{"formula": "Ba3AgNb2O9", "sg": "C2/m, no. 12", "xc": "DFT-r2SCAN", "distance to the next valence band of its spin [eV]": 0.12}
{"formula": "Tl3Ce3US8", "sg": "R-3m, no. 166", "xc": "r2SCAN+rVV10", "distance to the next valence band of its spin [eV]": 0.00, "distance to the valence top of the other spin [eV]": 1.21}
{"formula": "K6RhF12", "sg": "P-1, no. 2", "xc": "DFT-r2SCAN", "distance to the next valence band of its spin [eV]": 0.00, "distance to the valence top of the other spin [eV]": 0.27}
{"formula": "LiBaGdO3", "sg": "Cmcm, no. 63", "xc": "DFT-r2SCAN", "distance to the next valence band of its spin [eV]": 0.00}
{"formula": "strontium cobalt tungstate", "sg": "P-1, no. 2", "xc": "r2SCAN+U", "distance to the next valence band of its spin [eV]": 0.01}
{"formula": "Cs2Mn(SO4)F3", "sg": "P21/c", "xc": "r2SCAN+U", "distance to the next valence band of its spin [eV]": 0.34}
{"formula": "K2Zn2MnTe4", "sg": "C2/m, no. 12", "xc": "r2SCAN+rVV10", "distance to the next valence band of its spin [eV]": 0.65}
{"formula": "K3Bi2NpS6", "sg": "C2/m, no. 12", "xc": "r2SCAN+rVV10", "distance to the next valence band of its spin [eV]": 0.11}